Computed values

2H-MoSeS [P63mc] (T = 300 K) was studied in r2SCAN+rVV10, where its median mean free path of heat-carrying phonons equals 140 nm, its median v_g of heat-carrying phonons equals 3.1 km/s and its median relaxation time τ of the heat carriers equals 35 ps. Within DFT (r2SCAN), Li4Cu2GaGe [P-4m2] is found to have a ρλ along the worst axis of 13.6 ×10⁻¹⁶ Ω m². Substitutional arsenic on the germanium site (AsGe) in chalcopyrite MgGeSb2 (defect formation energy minimized over growth conditions) was studied in r2SCAN+rVV10 with HSE06 band edges, where its ΔH_f (E_F = E_VBM + E_g/2) equals 1.44 eV. CsPbVBr6 [C2] was studied in r2SCAN + spin-orbit coupling, where its μ₀M_spin equals 0.07 T.